crystal, space group, system, functional, remark, result
tetragonal InCo2Ti3, P4/mmm, -, r2SCAN + SOC, -, Co orbital moment for magnetization along the c axis 0.038 μB; orbital moment μL of Co for spins parallel to the a axis 0.037 μB
(100)-oriented orthorhombic Pt3MnO6 surface, Cmmm, "outermost layer a half layer of Pt, subsurface 2 O", r2SCAN, -, "Mn magnetic moment (topmost sites, within atomic spheres) 3.84 μB"
cubic PbCs2Br6, Fm-3m, -, r2SCAN+rVV10, -, average Bader charge of Cs 0.86 e; average Bader charge of Pb 1.44 e; average Bader charge of Br -0.53 e
Zn/P-doped SiO2 glass (12 cation % Zn and 8 cation % P), -, -, r2SCAN+rVV10, a learned potential made the glass; the cells have voids; this method failed its lab check; its conductivities tend to be low, Allen-Feldman thermal conductivity at 600 K 0.965 W/m-K
rhombohedral Hf5Ti2C7, R3m, -, PET-OMat-S+D3(BJ) (machine-learned potential), without LO-TO splitting, highest optical phonon frequency at Γ 728 cm⁻¹
cubic InAg2Ca, Fm-3m, fixed YAg2In cell, HISS, -, electronic DOS in a window of about ±0.2 eV centered on the Fermi energy 0.341 states/eV per atom
Zr3Zn11, Immm, -, r2SCAN, -, elastic stiffness constant C11 186 GPa; elastic stiffness constant C12 106 GPa; elastic stiffness constant C13 60.0 GPa; elastic stiffness constant C22 127 GPa; elastic stiffness constant C23 97.9 GPa; elastic stiffness constant C33 180 GPa
rhombohedral Ni2Fe2Mn, R-3m, "Fe-site Ga, 1 of 14 replaced", PBEsol, -, electronic DOS in a window of about ±0.4 eV centered on the Fermi energy 1.366 states/eV per atom; DOS spin polarization near EF 0.09 %; total spin moment ms of the cell 49.12 μB; largest single-site spin moment (m_max) 2.368 μB
triclinic V4FeO12, P1, -, r2SCAN+U, -, hull distance 107 meV per atom; density ρ 3.17 g/cm^3
orthorhombic Y3SbTe2, Immm, -, r2SCAN+rVV10, -, imaginary part of the interband dielectric function at 0.5 eV 10; imaginary part of the interband dielectric function at 0.75 eV 4.4; imaginary part of the interband dielectric function at 1 eV 1.8; imaginary part of the interband dielectric function at 1.25 eV 1.3; imaginary part of the interband dielectric function at 1.5 eV 1.3; imaginary part of the interband dielectric function at 2 eV 3.2
Ba2Ag(PO4)2, C2/m, -, r2SCAN+rVV10, -, maximum atomic magnetic moment μ_max 0.44 μB; μ0M 0.00 T; energy of the lowest non-ferromagnetic order relative to the ferromagnetic state -42 meV per magnetic atom
hexagonal Ru7Co, P-6m2, -, r2SCAN, "metallic, and in good metals electrons carry most of the heat", Pugh's ratio B/G 1.81; longitudinal acoustic velocity 6.72 km/s; shear wave velocity 3.79 km/s; average sound velocity 4.21 km/s; Debye temp. 531 K; amorphous limit of the lattice thermal conductivity 1.4 W/m-K
monoclinic MnCuS4, P21/c, -, r2SCAN, -, formation energy -0.5 eV/atom
orthorhombic Ca2Tl2O5, Cmc21, -, r2SCAN shifted to the HSE06 gap, -, "theoretical absorption onset energy minus bandgap 0.66 eV; E_onset (direct absorption, α = 10/μm) 3.23 eV; α_direct at λ = 589 nm 0.00 per μm; photovoltaic efficiency limit of a 0.5 μm film from direct optical transitions 6.8 %"
trigonal Ga4In10Se21, P31c, -, r2SCAN+rVV10, -, sliding barrier ΔE_slide 0.41 meV/Å²
monoclinic ordered In0.5Al0.5F3, C2/m, -, r2SCAN+rVV10, -, effective mass mn* for electrons 6° away from [101] 0.52 m_0; effective mass mn* for electrons 7° away from [10−1] 0.60 m_0; electron m* (∥ b) 0.73 m_0